According to r²SCAN+U, Ni(VO)2(PO4)2·4H2O in I4/m, tetragonal has a Ni-site Vzz of 6.01 ×10²¹ V/m², an asymmetry parameter of the electric field gradient at Ni of 0.00, a Ni quadrupolar coupling magnitude of 23.5 MHz, a highest nuclear quadrupole resonance frequency of nickel of 11.8 MHz, a V-site Vzz of 10.8 ×10²¹ V/m² and an asymmetry parameter of the electric field gradient at V of 0.00.

At the DFT (r2SCAN) level, Mo3Cr in Cmmm, orthorhombic shows a density of electronic states at εF of 0.33 per eV per atom.

According to r²SCAN+rVV10, C11H10Cl2N2O9 in P21212, orthorhombic has an electron m* (∥ a) of 2.8 m₀ and an electron m* (∥ c) of 3.5 m₀.

At the r²SCAN+rVV10 level, ZnGaAlTe4 in I-4 (at 300 K) shows an intragranular κ_lat along the a axis (grain size 100 nm) of 3.2 W m⁻¹ K⁻¹, an intragrain lattice thermal conductivity along b for a grain size of 100 nm of 3.2 W m⁻¹ K⁻¹ and a lattice thermal conductivity along the c axis within a single 100 nm grain of 3.3 W m⁻¹ K⁻¹.

At the DFT (r2SCAN) level, BaAu2InSn in I-4m2, tetragonal shows a basal-plane resistivity due to electron-phonon scattering at 300 K of 19.46 uOhm cm, a phonon-limited electrical resistivity ρc at 300 K of 48.29 uOhm cm, an electron-phonon coupling parameter of 0.521 and a conduction-electron mean free path at 300 K of 6.763 nm.

At the r²SCAN with HSE06 band edges level, a zinc vacancy in ordered Mg0.75Zn0.25O in Cm, monoclinic (in the growth limit that most favours this defect) shows a formation energy in the +2 charge state with the Fermi level at the valence band maximum of 3.64 eV, a formation energy in the +1 charge state with the Fermi level at the valence band maximum of 4.27 eV, a formation energy in the -1 charge state with the Fermi level at the valence band maximum of 5.62 eV and a formation energy in the -2 charge state with the Fermi level at the valence band maximum of 8.36 eV.

According to r²SCAN+rVV10 with HSE06 band edges, a bromine self-interstitial in ZnBr2 in I41/acd, tetragonal has a no-phonon line energy for electron trapping by the defect in charge state 0 of 2.39 eV, a lattice relaxation energy for electron capture by the 0 charge state of 1.24 eV, an average vibrational quantum for electron capture by a centre of charge 0 of 19 meV, a lower-bound estimate of the Huang–Rhys parameter S for electron trapping in charge state 0 of 64.0, a classical energy barrier to non-radiative electron capture by the defect in charge state 0 of 0.26 eV and a PL peak position for radiative electron capture by the 0 charge state of 1.14 eV.

At the PBEsol+DMFT level, V8CrFe3 in C2/m, monoclinic shows a maximum long-time d-shell magnetic moment in the paramagnetic phase of 0.538 μB, a max. d-shell μ_inst of 1.995 μB and a ratio of the quasiparticle effective mass to the band mass of 1.440.

According to DFT (r2SCAN), RaSr2O3 in P-3m1, trigonal has an energy spacing of the two uppermost valence bands of 0.01 eV.

At the r²SCAN+rVV10 level, BaHg3Sb in I4mm, tetragonal shows an ε1 at 633 nm of 5.0 and an ε″(633 nm) of 22.

According to DFT (r2SCAN), CsAlF4 in I4/mcm, tetragonal has a formation energy from the elements of -3.65 eV/atom.

According to DFT (r2SCAN), Rb2K2OsO4 in C2/m, monoclinic has an E_hull of 3 meV/atom, an energy of cohesion of 3.96 eV/atom, a density of 4.63 g/cm³ and a SOC-corrected formation energy of -1.439 eV/atom.